Simulation summary

1. LuInGa2O6 (Cm, monoclinic): DFT (r2SCAN) hole effective mass in the heaviest direction 6.03 mₑ, splitting between the top two valence bands at the VBM 0.13 eV, smallest vertical gap to the next band up among states near the conduction band edge 3.04 eV, smallest separation ΔE_min to the next band for near-edge hole states 0.03 eV, splitting between the spin-up and spin-down conduction band minima 0.00 eV, energy separation between the VBM and the opposite-spin valence band edge 0.00 eV